First-principles data

HfAg<sub>3</sub>Te<sub>4</sub> (P-43m); r²SCAN+rVV10; ρ<sub>calc</sub> 6.65 g/cm3; energy relative to competing phases 93 meV atom⁻¹; cohesive energy per atom 3.60 eV/atom; density of states at the Fermi level 0.96 per eV per atom